Simulation summary

* TaV4Sb4 (I4/m): DFT (r2SCAN) mean net atomic charge of Ta from Bader analysis 0.31 e, mean net atomic charge of V from Bader analysis 0.76 e, mean net atomic charge of Sb from Bader analysis -0.84 e
* HfTa<sub>2</sub>Ga<sub>2</sub> (P4/mbm): DFT (r2SCAN) mean net atomic charge of Hf from Bader analysis 1.20 e, mean net atomic charge of Ta from Bader analysis 0.51 e, mean net atomic charge of Ga from Bader analysis -1.11 e
* ordered Ga<sub>0.6</sub>Al<sub>0.4</sub> (Fdd2): DFT (r2SCAN) mean net atomic charge of Ga from Bader analysis -0.51 e, mean net atomic charge of Al from Bader analysis 0.76 e
* TaSbF<sub>10</sub> (P-1): r2SCAN+rVV10 mean net atomic charge of Ta from Bader analysis 3.26 e, mean net atomic charge of Sb from Bader analysis 3.41 e, mean net atomic charge of F from Bader analysis -0.67 e
* ordered Zr<sub>0.5</sub>Ti<sub>0.5</sub>As (P6<sub>3</sub>mc): DFT (r2SCAN) mean net atomic charge of Zr from Bader analysis 1.63 e, mean net atomic charge of Ti from Bader analysis 1.46 e, mean net atomic charge of As from Bader analysis -1.55 e
* Cm2GeCl2 (P-3m1): r2SCAN+rVV10 average Bader charge of Cm 1.64 e, mean net atomic charge of Ge from Bader analysis -1.77 e, mean net atomic charge of Cl from Bader analysis -0.76 e
* LiVN<sub>2</sub> (Pna2<sub>1</sub>): DFT (r2SCAN) mean net atomic charge of Li from Bader analysis 0.89 e, mean net atomic charge of V from Bader analysis 2.00 e, mean net atomic charge of N from Bader analysis -1.45 e
* Li2TaNbS4 (P-6m2): DFT (r2SCAN) mean net atomic charge of Li from Bader analysis 0.89 e, mean net atomic charge of Ta from Bader analysis 1.61 e, mean net atomic charge of Nb from Bader analysis 1.51 e, mean net atomic charge of S from Bader analysis -1.23 e
* Y4ON3 (Pm-3m): DFT (r2SCAN) mean net atomic charge of Y from Bader analysis 1.90 e, mean net atomic charge of O from Bader analysis -1.55 e, mean net atomic charge of N from Bader analysis -2.01 e
* Ti2AlO (P63/mmc): DFT (r2SCAN) mean net atomic charge of Ti from Bader analysis 1.11 e, mean net atomic charge of Al from Bader analysis -0.76 e, mean net atomic charge of O from Bader analysis -1.45 e
* Ra<sub>2</sub>NbVO<sub>6</sub> (I4/mmm): r2SCAN+U mean net atomic charge of Ra from Bader analysis 1.62 e, mean net atomic charge of Nb from Bader analysis 2.77 e, mean net atomic charge of V from Bader analysis 1.97 e, mean net atomic charge of O from Bader analysis -1.33 e
* Ba2GdNbO6 (Fm-3m): DFT (r2SCAN) mean net atomic charge of Ba from Bader analysis 1.59 e, mean net atomic charge of Gd from Bader analysis 2.11 e, mean net atomic charge of Nb from Bader analysis 2.87 e, mean net atomic charge of O from Bader analysis -1.36 e
* HfNF (Pmmn): r2SCAN+rVV10 mean net atomic charge of Hf from Bader analysis 2.56 e, mean net atomic charge of N from Bader analysis -1.75 e, mean net atomic charge of F from Bader analysis -0.81 e
* YFe2C2 (Fddd): DFT (r2SCAN) mean net atomic charge of Y from Bader analysis 1.72 e, mean net atomic charge of Fe from Bader analysis 0.46 e, mean net atomic charge of C from Bader analysis -1.32 e
* TiW6Cr (P4/mmm): DFT (r2SCAN) mean net atomic charge of Ti from Bader analysis 1.26 e, mean net atomic charge of W from Bader analysis -0.28 e, mean net atomic charge of Cr from Bader analysis 0.39 e
* K<sub>3</sub>NbTe<sub>4</sub> (I-43m): r2SCAN+rVV10 mean net atomic charge of K from Bader analysis 0.80 e, mean net atomic charge of Nb from Bader analysis 1.38 e, mean net atomic charge of Te from Bader analysis -0.95 e
* TiTaNi (Fddd): DFT (r2SCAN) mean net atomic charge of Ti from Bader analysis 1.21 e, mean net atomic charge of Ta from Bader analysis 0.14 e, mean net atomic charge of Ni from Bader analysis -1.35 e
* Sr5P9 (Fdd2): DFT (r2SCAN) mean net atomic charge of Sr from Bader analysis 1.45 e, mean net atomic charge of P from Bader analysis -0.81 e
* Cu<sub>3</sub>Zn<sub>2</sub>Al<sub>2</sub> (R-3m): DFT (r2SCAN) mean net atomic charge of Cu from Bader analysis -1.03 e, mean net atomic charge of Zn from Bader analysis 0.09 e, mean net atomic charge of Al from Bader analysis 1.46 e
* V<sub>4</sub>Cr<sub>3</sub>Ni (Pmmm): DFT (r2SCAN) mean net atomic charge of V from Bader analysis 0.58 e, mean net atomic charge of Cr from Bader analysis -0.39 e, mean net atomic charge of Ni from Bader analysis -1.15 e
* ZrMo<sub>2</sub> (P6<sub>3</sub>/mmc): DFT (r2SCAN) mean net atomic charge of Zr from Bader analysis 1.43 e, mean net atomic charge of Mo from Bader analysis -0.71 e
* CsBiSnTe3 (P21/m): r2SCAN+rVV10 mean net atomic charge of Cs from Bader analysis 0.77 e, mean net atomic charge of Bi from Bader analysis 0.87 e, mean net atomic charge of Sn from Bader analysis 0.50 e, mean net atomic charge of Te from Bader analysis -0.72 e
* KPuTiO6 (P-31c): r2SCAN+U mean net atomic charge of K from Bader analysis 0.90 e, mean net atomic charge of Pu from Bader analysis 2.75 e, mean net atomic charge of Ti from Bader analysis 2.34 e, mean net atomic charge of O from Bader analysis -1.00 e
* C<sub>17</sub>H<sub>13</sub>NO<sub>2</sub> (P2<sub>1</sub>): r2SCAN+rVV10 mean net atomic charge of C from Bader analysis 0.16 e, mean net atomic charge of H from Bader analysis 0.06 e, mean net atomic charge of O from Bader analysis -1.17 e, mean net atomic charge of N from Bader analysis -1.19 e